1. SrMg4Ga2(001) surface in Cmmm, orthorhombic, outermost layer a half layer of SrMg2, subsurface Mg2Ga2: r²SCAN E_surf 0.9 J m⁻²
2. Mn3Fe in Pmmm, (013) surface: r²SCAN E_surf 1.9 J m⁻²
3. YAgAl4Ge2(11-20) surface in R-3m, rhombohedral, 10.5 Å slab: HISS (remark: doubtful: it includes the strain energy of another functional's geometry) E_surf 1.1 J m⁻²
4. BaLa2Th(BO3)4(011) surface in P-1, triclinic: r²SCAN E_surf 0.8 J m⁻²
5. Fe7Rh(211) surface in Im-3m, cubic: r²SCAN E_surf 2.5 J m⁻²
6. Ag3Sn2Si3P6(110) surface in I-43m, cubic: r2SCAN+rVV10 E_surf 1.1 J m⁻²
7. Pd8Zn2Sb(110) surface in C2/m, monoclinic, 3.9 Å slab: vdW-DF-cx (remark: doubtful: it includes the strain energy of another functional's geometry) E_surf 2.0 J m⁻²
8. MoNi2Al in P4/mmm, (110) surface, 3.8 Å film: GGA-PBEsol E_surf 2.2 J m⁻²